Within r2SCAN, Ta2PbO6 [Pnma, No. 62] (temperature: 300) is found to have a lattice thermal conductivity in its best direction at 300 K by the Boltzmann equation in r2SCAN of 4.58 W/(m K), a mean lattice thermal conductivity with one isotope of each element at 300 K by the Boltzmann equation in r2SCAN of 2.76 W/(m K), a share of the heat-carrying phonons' scattering that is by four-phonon collisions at 300 K by the Boltzmann equation in r2SCAN of 11.3 %, a free path beyond which half of the heat is carried at 300 K by the Boltzmann equation in r2SCAN of 5.9 nm, a lattice thermal conductivity along a at 300 K by the Boltzmann equation in r2SCAN of 1.99 W/(m K) and a lattice thermal conductivity along b at 300 K by the Boltzmann equation in r2SCAN of 4.58 W/(m K).
Within r2SCAN+rVV10, TiUCsTe5 [Pmma, No. 51] is found to have a mean Bader basin volume (Cs) of 37.5 Å³, a mean Bader basin volume (U) of 22.0 Å³, a mean Bader basin volume (Ti) of 10.9 Å³ and a mean Bader basin volume (Te) of 39.6 Å³.
CdPt5P [P4/mmm, No. 123] was studied in r2SCAN, where its formation energy equals -0.41 eV/atom.
Within HSE06, ordered MgSn0.5Si0.5N2 [Cm, No. 8] ((1,1) superlattice) is found to have a mean distance from Sn to its 4 nearest neighbours of 2.041 Å and a mean distance from Si to its 4 nearest neighbours of 1.811 Å.
Within r2SCAN+U, Pt2PdCoO6 [Cmmm, No. 65] is found to have a distance to the next valence band of its spin of 0.47 eV.
Within r2SCAN with HSE06 band edges, Se vacancy in CaMgSe2 [R-3m] (remark: further charges may be stable) is found to have a zero phonon line (hole capture at charge +1) of 1.69 eV, a relaxation energy (hole capture at charge +1) of 0.75 eV, a mean phonon energy (hole capture at charge +1) of 26 meV, a lower bound on the Huang Rhys factor (hole capture at charge +1) of 29.0, a classical barrier to nonradiative capture (hole capture at charge +1) of 0.30 eV and an emission peak if radiative (hole capture at charge +1) of 0.95 eV.
Within r2SCAN, Mg4GeS6 [Cc] is found to have a hole mass (at 5° from a) of 0.59 m_e, a hole mass (along b) of 1.6 m_e and a hole mass (at 5° from the normal to the ab plane) of 5.0 m_e.
Y3Se2 [R-3m] was studied in r2SCAN+rVV10, where its nearest neighbours (Y–Se) equals 2.85 Å.
InGaAs2 (100) [P-4m2] [zincblende (110)] on top of CsBr (110) [Pm-3m] was studied in r2SCAN+rVV10, where its work of separation equals 0.38 J/m², its shortest distance across equals 3.19 Å and its interface dipole equals 1.83 eV.
Within HSE06, Ga2Pd2LuBa [P-3m1, No. 164] is found to have a lowest optical phonon at the zone centre (negative if imaginary) of 52.51 cm⁻¹.
Bi2WSc6 [P-62m, No. 189] was studied in r2SCAN, where its volume equals 23.8 Å³/atom.
CoSn2 (101) [I4/mcm] on top of NbRuSb (110) [F-43m] was studied in r2SCAN+rVV10 (remark: this method failed a lab check: work of separation), where its work of separation equals 2.75 J/m².